Simulation summary

When tetragonal Fe2NbAl (No. 123) is calculated with r2SCAN, the unit cell volume is 54.28 Å³, the number of formula units Z is 1 and the volume per atom is 13.57 Å³.
When orthorhombic YFeGeSi (No. 63) is calculated with r2SCAN, the cell volume V (Z = 4) is 272.3 Å³ and the volume per atom is 17.02 Å³.
When orthorhombic Hf4Fe4Ir2Rh2Al3In (No. 42) is calculated with PET-OMat-S (machine-learned potential), the volume of the unit cell is 960.2 Å³ and the number of atoms in the cell is 64.
When monoclinic Ag2I4BrCl (No. 6) is calculated with PBEsol, the unit cell volume is 272.5 Å³ and the number of formula units Z is 1.
We ran r²SCAN+rVV10 on orthorhombic ordered Mg0.75Zn0.25O (No. 65) and found that its volume of the conventional unit cell is 148.9 Å³, its number of atoms in the cell is 16 and its volume per atom is 9.306 Å³.
We ran GFN1-xTB (tight binding) on tetragonal ordered GaP0.75As0.25 (No. 115) and found that its unit cell volume (8 atoms) is 182.9 Å³.
We ran PBE on tetragonal RuPd2NiGe2 (No. 115) and found that its unit cell volume is 88.52 Å³ and its number of formula units Z is 1.
We ran LDA on trigonal Pb4Cd2Se5Te (No. 164) and found that its volume of the unit cell is 312.5 Å³ and its number of formula units Z is 1.
When tetragonal TiNbRu6 (No. 123) is calculated with HSE06, the volume of the conventional unit cell is 112.0 Å³ and the number of formula units Z is 1.
We ran r2SCAN on Cu2MgSnTe4 (I-42m) and found that its unit cell volume (Z = 2) is 480.0 Å³.
We ran PBE on BaHg2As2 (P-3m1) and found that its unit-cell volume (Z = 1) is 143.3 Å³.
When orthorhombic Rb2PdO2 (No. 71) is calculated with MACE-MPA-0 (machine-learned potential), the unit cell volume (10 atoms) is 191.4 Å³.